According to DFT (r2SCAN), the Ca5Zn4(100) surface (No. 12) (terminated by Ca over Ca and Zn) has a surface energy of 0.6 J/m^2. At the DFT (r2SCAN) level, the Zn 2p core level of Hf6Zn6O (No. 227) (reference: zinc, in space group 194) shows a XPS binding energy referenced to E_F of 1021.20 eV, a binding energy shift ΔE_B of -0.60 eV, an initial-state contribution to the core-level shift of -0.29 eV and a screening contribution to the core-level shift of -0.31 eV. According to DFT (r2SCAN), Mg3Ag2 (I4/mmm) has a DOS at E_F of 0.26 per eV per atom. According to r2SCAN+SOC, the ZrTi2Nb6(010) surface (No. 12) (film thickness 9.2 Å) (remark: doubtful: it includes the strain energy of another functional's geometry) has a surface energy of 2.0 J/m^2. According to DFT (r2SCAN), Cu2(CH4N2S)(CN)2 (P21) has an avg. Bader vol. (Cu) of 15.2 Å3, an avg. Bader vol. (C) of 10.2 Å3, an avg. Bader vol. (N) of 18.0 Å3, an avg. Bader vol. (H) of 3.2 Å3 and an avg. Bader vol. (S) of 22.1 Å3. According to r2SCAN with HSE06 band edges, ZrGe2 deposited on GaN(0001) (remark: this method failed its lab check) has a Schottky barrier height for electrons of 0.78 eV and a Schottky barrier height for holes of 2.37 eV. According to r2SCAN with HSE06 band edges, a manganese atom occupying a gallium lattice site (MnGa) in beta-sodium gallate (in the growth limit that most favours this defect) has an energy of formation for net charge +2 with the electron chemical potential at the VBM of -2.44 eV and an energy of formation for net charge -1 with the electron chemical potential at the VBM of 4.95 eV. At the DFT (r2SCAN) level, Na2VO2(PO4) (No. 14) shows a band-gap shift per unit pressure of -11.3 meV/GPa, a theoretical band-gap deformation potential dE_g/d ln V of 0.30 eV, a theoretical hydrostatic deformation potential of the lowest direct gap (dE/d ln V) of 0.33 eV and a bulk modulus of 26.8 GPa. According to r2SCAN+rVV10, ZrSnF6 (No. 12) (spin-paired calculation) has a theoretical bandgap of 4.2 eV. At the DFT (r2SCAN) level, NbPd2Al (No. 123) (at 2 GPa) shows a volume per atom of 15 Å³ per atom. At the r2SCAN+SOC level, Cs3Sr2Br5Cl2 (I4/mmm) shows a magnitude of the valence-band spin splitting of 0.00 meV, a linear spin-splitting coefficient for holes of 0.00 eV Å, a conduction-band spin splitting of 0.00 meV and a spin-splitting parameter α of the conduction band of 0.00 eV Å. At the DFT (r2SCAN) level, Ni2RhTe4 (P-1) shows an imaginary part of the interband dielectric function at 3 eV of 11 and an imaginary part of the interband dielectric function at 5 eV of 6.7. According to r2SCAN+rVV10 with HSE06 band edges, interstitial H in AgInSeS (Cc) has a (+1/0) donor level above the valence band of 1.21 eV and a (+1/0) donor level below the conduction band of 0.01 eV. According to HSE06+SOC, conduction electrons in La2GeMoO8 (No. 82) has a thermopower at 900 K for a doping level of 1e+18 cm⁻³ of -796 μV K⁻¹, a thermopower at 900 K for a doping level of 1e+19 cm⁻³ of -598 μV K⁻¹, a thermopower at 900 K for a doping level of 1e+20 cm⁻³ of -400 μV K⁻¹ and a thermopower at 900 K for a doping level of 1e+21 cm⁻³ of -204 μV K⁻¹. At the r2SCAN+rVV10 level, MgPtF6 (No. 12) shows a Pt 5d electron count per atom (filled states) of 7.3, a mean energy of the filled platinum 5d states measured from the valence band edge of -3.24 eV, a F 2p electron count per atom (filled states) of 5.6 and a mean energy of the filled fluorine 2p states measured from the valence band edge of -3.59 eV. At the r2SCAN+rVV10 level, CuGa2 (No. 225) shows a crystal density of 7.19 g/cc, an E_compound − E_competing phases of -20 meV per atom, a cohesive energy per atom of 3.50 eV/atom and a density of states at the Fermi level of 0.29 per eV per atom. According to r2SCAN+rVV10, Cu2Br3 (Imm2) has a Cu local moment of 0.14 Bohr magnetons. According to DFT-PBEsol, Sr3HfTiMnO9 (No. 156) (at the lattice parameters of Ba3HfTiMnO9) has a maximum local spin moment of 2.675 Bohr magnetons. At the DFT (r2SCAN) level, ScAu3Zn2 (No. 164) shows an elastic shear modulus of 21.2 GPa, an elastic modulus of 59.9 GPa, a Poisson's coefficient ν of 0.42, a crystal density of 12.6 g/cc, a bulk modulus of 117 GPa and a universal anisotropy index (5G_V/G_R + K_V/K_R − 6) of 2.3. At the DFT (r2SCAN) level, MgTa2Rh3 (No. 123) shows a free-carrier plasma frequency of 4.85 eV, a square root of the mean-square Fermi velocity of 4.40 ×10⁵ m/s, a product of electrical resistivity ρ and carrier mean free path λ of 10.6 ×10⁻¹⁶ Ω m², a minimum unscreened plasma frequency of 4.13 eV, a max. plasma freq. of 5.18 eV and a ρλ along the most favorable axis of 9.02 ×10⁻¹⁶ Ω m². At the r2SCAN+rVV10 level, Y2RuO7 (P-1) shows an E_f of -2.2 eV/atom. At the DFT (r2SCAN) level, La3Zn3Ga2 (No. 63) shows an E_f of -0.5 eV/atom. According to r2SCAN with HSE06 band edges, a bromine atom occupying a tellurium lattice site (BrTe) in CoGeTe (No. 61) has a (+1/0) donor level above the valence band of 0.78 eV and a (+1/0) donor level below the conduction band of 0.01 eV. At the WC level, NbRuFe4 (No. 216) shows a total magnetic moment per atom of 1.4 μB per atom.